With MACE-MPA-0 (machine-learned potential), we obtain for RbScMgBr<sub>6</sub> in #149 a shear modulus (Hill average) of 5.10 GPa, a Young's modulus (Hill average) of 13.23 GPa, an elastic constant C11 of 27.23 GPa, an elastic constant C12 of 10.18 GPa, an elastic constant C13 of 6.26 GPa and an elastic constant C33 of 10.62 GPa.
Calculations on RuCo<sub>2</sub>CuAl<sub>4</sub> in #139 with PET-OMat-S (machine-learned potential) yield a shear modulus (Hill average) of 88.26 GPa, a Young's modulus (Hill average) of 224.7 GPa, an elastic constant C11 of 283.2 GPa, an elastic constant C12 of 82.21 GPa, an elastic constant C13 of 136.9 GPa and an elastic constant C33 of 207.9 GPa.
With EAM (force field), we obtain for ordered Mo<sub>1.5</sub>W<sub>1.5</sub>Pt in #155 a shear modulus (Hill average) of 117.6 GPa, a Young's modulus (Hill average) of 312.0 GPa, an elastic constant C11 of 450.7 GPa, an elastic constant C12 of 217.2 GPa, an elastic constant C13 of 235.8 GPa and an elastic constant C33 of 427.5 GPa.
Calculations on CuInGeTe3Se in P1 with PET-OMAD-S (machine-learned potential) yield a shear modulus (Hill average) of 17.35 GPa, a Young's modulus (Hill average) of 44.28 GPa, a Poisson's ratio (Hill average) of 0.276, a longitudinal speed of sound in a polycrystal of 3.068 km/s, a transverse speed of sound in a polycrystal of 1.706 km/s and an elastic Debye temperature of 185.5 K.
With PET-OMat-S (machine-learned potential), we obtain for Cu<sub>2</sub>CdSnSe<sub>4</sub> (copper cadmium tin selenide) in #25 a shear modulus (Hill average) of 17.99 GPa, a Young's modulus (Hill average) of 48.35 GPa, a Poisson's ratio (Hill average) of 0.344, a longitudinal speed of sound in a polycrystal of 3.711 km/s, a transverse speed of sound in a polycrystal of 1.810 km/s and an elastic Debye temperature of 205.7 K.
With CAM-B3LYP, we obtain for MgCdZn<sub>3</sub>SSe<sub>4</sub> in #8 a shear modulus (Hill average) of 27.18 GPa, a Young's modulus (Hill average) of 71.01 GPa, a highest zone-centre vibration of the computed cell of 317.6 cm⁻¹, a Poisson's ratio (Hill average) of 0.306, a longitudinal speed of sound in a polycrystal of 4.564 km/s and a transverse speed of sound in a polycrystal of 2.412 km/s.
Calculations on GaAsO<sub>4</sub> (gallium arsenate) in #65 with SevenNet-0 (machine-learned potential) yield a shear modulus (Hill average) of 100.8 GPa, a Young's modulus (Hill average) of 254.2 GPa, a Poisson's ratio (Hill average) of 0.261, a longitudinal speed of sound in a polycrystal of 7.362 km/s, a transverse speed of sound in a polycrystal of 4.190 km/s and an elastic Debye temperature of 642.4 K.
With DFT (PBEsol), we obtain for CsTlZn<sub>2</sub>P<sub>2</sub> in #164 a shear modulus (Hill average) of 26.62 GPa, a Young's modulus (Hill average) of 66.46 GPa, an elastic constant C11 of 108.1 GPa, an elastic constant C12 of 37.93 GPa and an elastic constant C13 of 17.60 GPa.
Calculations on ZnNi<sub>2</sub>Br<sub>6</sub> in #162 (constrained to the CdNi<sub>2</sub>Br<sub>6</sub> lattice) with rVV10 yield a shear modulus (Hill average) of 10.75 GPa, a Young's modulus (Hill average) of 27.22 GPa, an elastic constant C11 of 61.79 GPa, an elastic constant C12 of 20.22 GPa, an elastic constant C13 of 6.40 GPa and an elastic constant C33 of 18.91 GPa.
With r2SCAN meta-GGA, we obtain for Sr2YFeO6 in Fm-3m a shear modulus (Hill average) of 71.15 GPa, a Young's modulus (Hill average) of 185.1 GPa, an elastic constant C11 of 299.2 GPa, an elastic constant C12 of 82.72 GPa, an elastic constant C44 of 53.39 GPa and a largest spin moment on one atom of 2.575 μB.
Calculations on ZrCo<sub>2</sub>BSi in #107 with SevenNet-l3i5 (machine-learned potential) yield a shear modulus (Hill average) of 80.01 GPa, a Young's modulus (Hill average) of 213.3 GPa, an elastic constant C11 of 325.6 GPa, an elastic constant C12 of 184.0 GPa, an elastic constant C13 of 167.7 GPa and an elastic constant C33 of 248.6 GPa.
Calculations on ScIn<sub>2</sub>Te<sub>4</sub> in #74 with SevenNet-l3i5 (machine-learned potential) yield a shear modulus (Hill average) of 8.90 GPa, a Young's modulus (Hill average) of 24.24 GPa, a Poisson's ratio (Hill average) of 0.362, a longitudinal speed of sound in a polycrystal of 2.769 km/s, a transverse speed of sound in a polycrystal of 1.288 km/s and an elastic Debye temperature of 132.4 K.